{"formula": "Sr2Pd3AuSn4", "sg": "P-4m2, no. 115", "xc": "DFT-r2SCAN", "volume-specific absorption cross-section σ_abs/V of a small sphere in H₂O (400–700 nm) [μm²/μm³]": 35, "volume-specific absorption cross-section σ_abs/V of a small sphere in H₂O (700–1350 nm) [μm²/μm³]": 4.9}
{"formula": "CaAgAl2", "sg": "R-3m, no. 166", "xc": "DFT-r2SCAN", "volume-specific absorption cross-section σ_abs/V of a small sphere in H₂O (400–700 nm) [μm²/μm³]": 19, "volume-specific absorption cross-section σ_abs/V of a small sphere in H₂O (700–1350 nm) [μm²/μm³]": 4.6}
{"formula": "Sc3Cu2Ga", "sg": "P4/mmm, no. 123", "xc": "DFT-r2SCAN", "volume-specific absorption cross-section σ_abs/V of a small sphere in H₂O (400–700 nm) [μm²/μm³]": 19, "volume-specific absorption cross-section σ_abs/V of a small sphere in H₂O (700–1350 nm) [μm²/μm³]": 7.8}
{"formula": "CaPt4Bi12", "sg": "Im-3, no. 204", "xc": "r2SCAN+rVV10", "volume-specific absorption cross-section σ_abs/V of a small sphere in H₂O (400–700 nm) [μm²/μm³]": 15, "volume-specific absorption cross-section σ_abs/V of a small sphere in H₂O (700–1350 nm) [μm²/μm³]": 4.2}
{"formula": "CaZn2In2", "sg": "I4/mmm", "xc": "DFT-r2SCAN", "volume-specific absorption cross-section σ_abs/V of a small sphere in H₂O (400–700 nm) [μm²/μm³]": 11, "volume-specific absorption cross-section σ_abs/V of a small sphere in H₂O (700–1350 nm) [μm²/μm³]": 6.8}
{"formula": "ScCuIn", "sg": "Pmma, no. 51", "xc": "DFT-r2SCAN", "volume-specific absorption cross-section σ_abs/V of a small sphere in H₂O (400–700 nm) [μm²/μm³]": 16, "volume-specific absorption cross-section σ_abs/V of a small sphere in H₂O (700–1350 nm) [μm²/μm³]": 4.5}
{"formula": "MgZrZn3", "sg": "Cmcm, no. 63", "xc": "DFT-r2SCAN", "volume-specific absorption cross-section σ_abs/V of a small sphere in H₂O (400–700 nm) [μm²/μm³]": 14, "volume-specific absorption cross-section σ_abs/V of a small sphere in H₂O (700–1350 nm) [μm²/μm³]": 4.4}
{"formula": "Hf6PtAs2", "sg": "P-62m, no. 189", "xc": "DFT-r2SCAN", "volume-specific absorption cross-section σ_abs/V of a small sphere in H₂O (400–700 nm) [μm²/μm³]": 14, "volume-specific absorption cross-section σ_abs/V of a small sphere in H₂O (700–1350 nm) [μm²/μm³]": 4.1}
{"formula": "RuIr2", "sg": "Immm, no. 71", "xc": "DFT-r2SCAN", "volume-specific absorption cross-section σ_abs/V of a small sphere in H₂O (400–700 nm) [μm²/μm³]": 6.4, "volume-specific absorption cross-section σ_abs/V of a small sphere in H₂O (700–1350 nm) [μm²/μm³]": 2.0}
{"formula": "Mg6CuIn2", "sg": "P-62m, no. 189", "xc": "DFT-r2SCAN", "volume-specific absorption cross-section σ_abs/V of a small sphere in H₂O (400–700 nm) [μm²/μm³]": 8.0, "volume-specific absorption cross-section σ_abs/V of a small sphere in H₂O (700–1350 nm) [μm²/μm³]": 2.2}
{"formula": "ZnInGa5", "sg": "P4/mmm, no. 123", "xc": "DFT-r2SCAN", "volume-specific absorption cross-section σ_abs/V of a small sphere in H₂O (400–700 nm) [μm²/μm³]": 4.2, "volume-specific absorption cross-section σ_abs/V of a small sphere in H₂O (700–1350 nm) [μm²/μm³]": 1.1}
{"formula": "LaYNi2P2", "sg": "P-3m1", "xc": "DFT-r2SCAN", "volume-specific absorption cross-section σ_abs/V of a small sphere in H₂O (400–700 nm) [μm²/μm³]": 18, "volume-specific absorption cross-section σ_abs/V of a small sphere in H₂O (700–1350 nm) [μm²/μm³]": 7.6}
{"formula": "AgICl", "sg": "C2/m, no. 12", "xc": "r2SCAN+rVV10", "volume-specific absorption cross-section σ_abs/V of a small sphere in H₂O (400–700 nm) [μm²/μm³]": 32, "volume-specific absorption cross-section σ_abs/V of a small sphere in H₂O (700–1350 nm) [μm²/μm³]": 5.7}
{"formula": "Sr4SnBi", "sg": "P4/mmm, no. 123", "xc": "DFT-r2SCAN", "volume-specific absorption cross-section σ_abs/V of a small sphere in H₂O (400–700 nm) [μm²/μm³]": 9.7, "volume-specific absorption cross-section σ_abs/V of a small sphere in H₂O (700–1350 nm) [μm²/μm³]": 2.3}
{"formula": "Sr2InGa2", "sg": "P4/mbm, no. 127", "xc": "DFT-r2SCAN", "volume-specific absorption cross-section σ_abs/V of a small sphere in H₂O (400–700 nm) [μm²/μm³]": 20, "volume-specific absorption cross-section σ_abs/V of a small sphere in H₂O (700–1350 nm) [μm²/μm³]": 5.5}
{"formula": "Sr2CaGeN", "sg": "P4/mmm, no. 123", "xc": "r2SCAN+rVV10", "volume-specific absorption cross-section σ_abs/V of a small sphere in H₂O (400–700 nm) [μm²/μm³]": 9.3, "volume-specific absorption cross-section σ_abs/V of a small sphere in H₂O (700–1350 nm) [μm²/μm³]": 16}